With HSE06, we obtain for Cr₂Y₂C₃ (No. 12) (remark: doubtful: it includes the strain energy of another functional's geometry) an enthalpy of formation of -0.08 eV/atom.
Calculations on CaAs₂P (No. 2) with r2SCAN yield an imaginary part of the dielectric constant due to interband transitions at 0.5 eV of 0.95, an imaginary part of the dielectric constant due to interband transitions at 0.75 eV of 0.71, an imaginary part of the dielectric constant due to interband transitions at 1 eV of 0.73, an imaginary part of the dielectric constant due to interband transitions at 1.25 eV of 1.3, an imaginary part of the dielectric constant due to interband transitions at 1.5 eV of 6.4 and an imaginary part of the dielectric constant due to interband transitions at 2 eV of 7.5.
With r2SCAN+rVV10, we obtain for SnZn₃K₂As₄ (No. 8) a calculated Eg (with SOC) of 0.00 eV.
Calculations on Nb₂Hf₂CN₃ (No. 164) with SevenNet-0 (machine-learned potential) yield an incompressibility of 303 GPa.
Calculations on V_S in Zr₇Cu₄S₁₆ (No. 160) (9b site (0.17, 0.83, 0.02), under growth conditions most favorable to the defect) with r2SCAN with HSE06 band edges (remark: further charges may be stable) yield an E_form (EF at midgap) of 0.73 eV.
Calculations on R-3m RbDyO2(0001) on P42/mnm GeO2(100), fit 2 with r2SCAN+rVV10 with HSE06 band edges (remark: 4f levels left out) yield a valence-band offset (RbDyO₂ minus GeO₂) of 3.37 eV and a conduction-band offset (RbDyO₂ minus GeO₂) of 4.65 eV.
With r2SCAN, we obtain for AlGaCuHf (No. 47) a second-order elastic constant C44 of 90.5 GPa, a second-order elastic constant C55 of 82.0 GPa and a second-order elastic constant C66 of 98.6 GPa.
With r2SCAN+U, we obtain for WRbCsF₆ (No. 163) a μ_W of 0.96 μ_B and a μ_F of 0.03 μ_B.
With r2SCAN+SOC, we obtain for AgCaGe₂ (No. 62) a density of states N(E) averaged over approximately EF ± 0.4 eV of 0.241 states/eV per atom.
Calculations on SnPb₂SrCl₈ (No. 47) with r2SCAN+rVV10 yield an average volume per atom of 27.8 Å³/atom.
With r2SCAN+rVV10, we obtain for PuSrLiTe₃ (No. 11) a magnitude of ms(Pu) with SOC of 4.77 μ_B.
With r2SCAN+rVV10 with HSE06 band edges, we obtain for N_Te in ZrOTe (No. 129) (at the chemical potential limit most favorable to the defect) an E_form (EF at midgap) of 2.59 eV.
Calculations on CuAcSe₂ (No. 14) with r2SCAN yield an average volume per atom of 25.1 Å³/atom.
With r2SCAN, we obtain for Na2PtH4 (I4/mmm) (at 300 K) a force from third-order IFCs as % of that from second-order IFCs at classical thermal displacements of 23, a percent of heat-carrying phonon scattering due to four-phonon processes of 13 and a 100 × κC/(κP + κC) of 7.
With r2SCAN, we obtain for Sc3Si2 (P4/mbm) an average volume per atom of 19.4 Å³/atom.
Calculations on KZn2(BO3)Br2 (R32) with r2SCAN (remark: signs depend on the cell's orientation) yield an ionic contribution to the Pockels coefficient r11 of 0.08 pm/V and an ionic contribution to the Pockels coefficient r41 of -0.06 pm/V.
Calculations on Li4P2S6 (P-3m1) with r2SCAN yield a mean energy of the longitudinal polar phonons of 46 meV.
With r2SCAN, we obtain for Rh₄Ba₂Sb₃As (No. 115) an average volume per atom of 22.5 Å³/atom.
Calculations on Pt₂Ba₃O₇ (No. 9) with r2SCAN yield an enthalpy of formation of -1.85 eV/atom.
With r2SCAN, we obtain for Tm5Co4Si14 (P21/c) a per-atom electron population of the occupied Tm(5d) states of 2.4, a centre of gravity of the occupied Tm 5d states with respect to the Fermi energy of -3.18 eV, a per-atom electron population of the occupied Co(3d) states of 8.0, a centre of gravity of the occupied Co 3d states with respect to the Fermi energy of -2.25 eV, a per-atom electron population of the occupied Si(3p) states of 2.8 and a centre of gravity of the occupied Si 3p states with respect to the Fermi energy of -3.88 eV.
Calculations on Y4Pd2O (I4/mmm) with r2SCAN yield a per-atom electron population of the occupied Y(4d) states of 1.9, a centre of gravity of the occupied Y 4d states with respect to the Fermi energy of -1.99 eV, a per-atom electron population of the occupied Pd(4d) states of 9.2, a centre of gravity of the occupied Pd 4d states with respect to the Fermi energy of -3.39 eV, a per-atom electron population of the occupied O(2p) states of 4.9 and a centre of gravity of the occupied O 2p states with respect to the Fermi energy of -5.94 eV.
With r2SCAN, we obtain for pyrochlore Mn₂Lu₂O₇ a shear modulus of 126 GPa and a Young's modulus of 318 GPa.
With HSE06, we obtain for the (S_N–Mg_Ga) defect complex in gallium(III) nitride (GaN) an E_bind (energy released on pairing) for Fermi level at the valence band maximum of 0.51 eV, an E_bind (energy released on pairing) for Fermi level in the middle of the gap of 0.64 eV, an E_bind (energy released on pairing) for Fermi level at the conduction band minimum of 0.64 eV and an E_bind (energy released on pairing) for neutral pair from neutral constituents of 3.71 eV.
Calculations on K₅AsS₄Cl₂ (No. 38) with r2SCAN+rVV10 shifted to the HSE06 gap yield a refractive index n (λ → ∞) of 1.77, a high-frequency dielectric constant of 3.14, a real refractive index (589 nm) of 1.82, a double refraction at long wavelengths of 0.005, an optical anisotropy Δn (589 nm) of 0.006 and a V-number of 23.
Calculations on Ga₉In₂Mg (No. 123) with r2SCAN yield a lightness in the CIE L*a*b* color space of 95, a colour parameter a* of 0.00, a b* value of -1 and a chroma C* of 1.
Calculations on Fe_Ca in CaSr₂O₃ (No. 164) with r2SCAN with HSE06 band edges yield a ZPL for capture of a valence-band hole (initial charge state 0) of 2.61 eV, a dFC (hole capture, initial charge state 0) of 1.16 eV, an average phonon energy ⟨ħω⟩ for hole trapping at a defect of charge 0 of 41 meV, a lower bound on the HR factor for hole capture at charge 0 of 28.2 and an emission peak energy for radiative hole capture in charge state 0 of 1.45 eV.
With r2SCAN, we obtain for CuGeIrS₄ (No. 74) an electron effective mass for density of states calculations of 0.50 m₀, an effective density of states in the conduction band at room temperature of 8.8e+18 cm^-3, a gap to the next-higher conduction band of 0.28 eV, a mh of 0.69 m₀, a mh* (DOS) of 1.5 m₀ and a Nv at room temperature of 4.5e+19 cm^-3.
Calculations on Ag₂SiF₈ (No. 12) with r2SCAN shifted to the HSE06 gap yield a refractive index n (λ → ∞) of 1.75, a high-frequency dielectric constant of 3.05, a real refractive index (589 nm) of 1.90, a double refraction at long wavelengths of 0.306, an optical anisotropy Δn (589 nm) of 0.454 and a direct absorption onset at α = 1 μm⁻¹ of 2.70 eV.
Calculations on C₁₉H₁₂ClF₃O₃ (No. 2) with r2SCAN+rVV10 yield an electron effective mass for density of states calculations of 11 m₀, an effective density of states in the conduction band at room temperature of 9.6e+20 cm^-3, a gap to the next-higher conduction band of 0.01 eV, a mh of 5.7 m₀, a mh* (DOS) of 5.7 m₀ and a Nv at room temperature of 3.4e+20 cm^-3.
With r2SCAN+SOC, we obtain for Sn2CdBi2 (I4/mmm) a calculated E_gap of 0.00 eV.
With r2SCAN, we obtain for Ba3Gd2O5Br2 (I4/mmm) an in-plane electron effective mass m*ab of 0.56 m₀ and a conduction-band effective mass along c of 2.0 m₀.
With LAK, we obtain for PdBaTe (No. 216) (at the lattice parameters of CaPdTe) a calculated E_gap of 1.09 eV.